First-principles data

[r2SCAN+rVV10] Fm-3m LiF(100) on I4/mmm Sr4As2O(101): work of separation = 0.432 J/m², shortest distance across = 2.55 Å, interface dipole = -0.144 eV
[r2SCAN+rVV10] Fm-3m Xe(110) on P4/nmm LaCuOSe(100): work of separation = 0.188 J/m², shortest distance across = 3.53 Å, interface dipole = -0.234 eV
[r2SCAN+rVV10] K2Te(111) on top of Cr2O3(0001): work of separation = 0.755 J/m², shortest distance across = 2.50 Å, interface dipole = 0.146 eV
[r2SCAN+rVV10] Sb2S3(100) on top of Pb2O3(100): work of separation = 0.419 J/m², shortest distance across = 2.00 Å, interface dipole = 1.08 eV